Calculated properties

According to r2SCAN, Pt7Ni2 [P-31m] (collinear AFM, moments changing sign from one (0001) plane to the next) (remark: doubtful: it includes the strain energy of another functional's geometry) has a total energy relative to the FM-initialised calculation of -13.77 meV per Ni atom.